First-principles data

[HSE06+D3] SnONH (space group R3m, no. 160): unit cell volume (hexagonal axes, Z = 3) = 132.1 Å³
[DFT (r2SCAN)] MgIn8Ga2 (space group Cmmm): unit cell volume = 546.0 Å³, number of formula units Z = 2, volume per atom = 24.82 Å³
[PET-MAD-S 1.6 (machine-learned potential)] HfZrCN (space group P-6m2): unit cell volume (8 atoms) = 98.40 Å³, volume per atom = 12.30 Å³
[r2SCAN+SOC] SnO₂ (tin(IV) oxide) (space group P4₂/nmc, no. 137): unit cell volume (Z = 2) = 68.38 Å³, volume per atom = 11.40 Å³
[MACE-MPA-0 (machine-learned potential)] MgInGaO4 (space group Imma): unit cell volume (Z = 4) = 335.1 Å³, volume per atom = 11.97 Å³
[DFT (PBEsol)] Sc2SeS (space group R3m): unit cell volume (hexagonal axes) = 223.3 Å³, number of atoms in the cell = 12
[DFT (r2SCAN)] Ni4BiSb12 (space group Im-3): unit cell volume = 794.2 Å³, number of formula units Z = 2, volume per atom = 23.36 Å³
[r2SCAN+rVV10] Ni₂Si (dinickel silicide) (space group P6̄2m, no. 189): unit cell volume = 95.37 Å³, number of formula units Z = 3
[DFT (r2SCAN)] MgTaNb₂O₃ (space group P4/mmm, no. 123): unit cell volume (Z = 1) = 82.95 Å³, volume per atom = 11.85 Å³
[DFT (PBEsol)] AgAlS2 (space group Fdd2) (remark: doubtful: it relaxed to a cell whose proportions differ from the given one's by over 8%): unit cell volume = 661.6 Å³, number of formula units Z = 8
[r2SCAN+rVV10] 1T-rhodium ditelluride: unit cell volume = 71.97 Å³, number of atoms in the cell = 3, volume per atom = 23.99 Å³
[DFT (r2SCAN)] Y₃O₃N (space group Pm3̄m, no. 221): unit cell volume = 104.6 Å³, number of atoms in the cell = 7
[DFT (r2SCAN)] NbGe₃₂Si₃₁ (space group P4̄3m, no. 215): unit cell volume = 1375 Å³, number of atoms in the cell = 64
[DFT (r2SCAN)] HfMoSi₄ (space group Cmme, no. 67): unit cell volume (Z = 4) = 352.7 Å³
[DFT (LDA)] Mg₄TaNbN₆ (space group C2, no. 5): unit cell volume = 287.0 Å³, number of formula units Z = 2
[MACE-MPA-0 (machine-learned potential)] CaEuGeAs2 (space group Cm): unit cell volume = 504.6 Å³, number of formula units Z = 4
[revPBE] SnGe4Te5 (space group R3m): unit cell volume (hexagonal axes) = 927.6 Å³, number of formula units Z = 3
[DFT (PBEsol)] LaGe (space group P21/m): unit cell volume (4 atoms) = 103.9 Å³, volume per atom = 25.98 Å³
[PET-OMat-S (machine-learned potential)] Fe₂Pt₂PdNi₂ (space group C2/m, no. 12): unit cell volume = 179.0 Å³, number of formula units Z = 2, volume per atom = 12.79 Å³
[GFN1-xTB (tight binding)] GeSi4C5 (space group P3m1): unit cell volume = 114.9 Å³, number of formula units Z = 1
[DFT (r2SCAN)] ZrGa₂Al₃ (space group P4̄m2, no. 115): unit cell volume (Z = 1) = 108.2 Å³, volume per atom = 18.03 Å³
[DFT (r2SCAN)] HgSnGeO₅ (space group C2/c, no. 15): unit cell volume = 428.2 Å³, number of formula units Z = 4, volume per atom = 13.38 Å³
[DFT (r2SCAN)] NiWO₄ (nickel tungsten oxide) (space group P2₁/c, no. 14): unit cell volume = 129.5 Å³, number of formula units Z = 2
[PET-OMAD-S (machine-learned potential)] Pt₃AuGa₄ (space group P4/mmm, no. 123) (remark: doubtful: it relaxed to a cell whose proportions differ from the given one's by over 8%): unit cell volume (Z = 1) = 121.6 Å³
[hybrid DFT (HSE06)] LiMnO2 (space group Pmmn): unit cell volume (8 atoms) = 73.28 Å³, volume per atom = 9.160 Å³
[PET-MAD-S 1.6 (machine-learned potential)] Ta8AlGaGe2 (space group P422): unit cell volume = 200.6 Å³, number of atoms in the cell = 12
[AM05] LaScBiAlO6 (space group R3): unit cell volume (hexagonal axes, Z = 3) = 393.0 Å³, volume per atom = 13.10 Å³
[mBEEF] CsKSe (space group P4₂/mmc, no. 131): unit cell volume (Z = 2) = 272.8 Å³, volume per atom = 45.47 Å³
[DFT (r2SCAN)] LiZn₂Ge (space group F4̄3m, no. 216): unit cell volume (Z = 4) = 242.1 Å³
[DFT (r2SCAN)] Li₂Cd₂O₃ (space group R3̄m, no. 166): unit cell volume (hexagonal axes, Z = 3) = 230.4 Å³, volume per atom = 10.97 Å³
[PET-MAD-S 1.6 (machine-learned potential)] GaSe (space group Fm-3m): unit cell volume (8 atoms) = 162.8 Å³
[RPBE] MgCdZn₂O₄ (space group Pm, no. 6): unit cell volume = 110.4 Å³, number of formula units Z = 1